DFT results

With r²SCAN with HSE06 band edges, we obtain for K on Ba's site in rock-salt BaO (Fm-3m) (remark: further charges may be stable) a transition level above valence band (0/-1) of 0.35 eV and a transition level below conduction band (0/-1) of 2.97 eV.
Calculations on a fluorine-site vacancy (V_F) in BABF (P-62c) with r²SCAN with HSE06 band edges (remark: further charges may be stable) yield a transition level above valence band (+1/0) of 6.02 eV, a transition level below conduction band (+1/0) of 2.28 eV, a transition level above valence band (0/-1) of 6.44 eV and a transition level below conduction band (0/-1) of 1.86 eV.
With HSE06, we obtain for an aluminum substitutional on germanium (Al_Ge) in zirconium germanate (I41/a) (remark: further charges may be stable) a transition level above valence band (+2/+1) of 0.10 eV, a transition level below conduction band (+2/+1) of 5.68 eV, a transition level above valence band (+1/-1) of 0.89 eV and a transition level below conduction band (+1/-1) of 4.89 eV.
With HSE06, we obtain for S on Ge's site in Ge4Se3S (P-1) (site 2i at 0.24 0.87 0.38) a transition level above valence band (0/-2) of 0.68 eV and a transition level below conduction band (0/-2) of 0.79 eV.
Calculations on interstitial O in Nd(SO4)(OH) (P21/c) with DD-RSH-CAM (remark: 4f levels left out) yield a transition level above valence band (+2/+1) of 2.44 eV, a transition level below conduction band (+2/+1) of 7.17 eV, a transition level above valence band (+1/0) of 3.58 eV, a transition level below conduction band (+1/0) of 6.03 eV, a transition level above valence band (0/-2) of 4.92 eV and a transition level below conduction band (0/-2) of 4.69 eV.
Calculations on a nitrogen substitutional on oxygen complexed with a lanthanum substitutional on zirconium (N_O–La_Zr) in zirconium silicate (I41/amd) with r²SCAN yield a transition level above valence band (+1/0) of 0.76 eV, a transition level above valence band (0/-1) of 1.02 eV and a transition level above valence band (-1/-2) of 2.13 eV.
With r²SCAN with HSE06 band edges, we obtain for a platinum substitutional on silicon (Pt_Si) in alpha-quartz silica a transition level above valence band (-1/-2) of 5.50 eV, a transition level below conduction band (-1/-2) of 2.28 eV, a transition level above valence band (-2/-3) of 7.70 eV and a transition level below conduction band (-2/-3) of 0.08 eV.
Calculations on a nitrogen substitutional on selenium (N_Se) in Ca1 Cu1 Se2 Te1 Y1 (Cmcm) with r²SCAN+rVV10 with HSE06 band edges yield a transition level above valence band (0/-1) of 0.03 eV and a transition level below conduction band (0/-1) of 1.44 eV.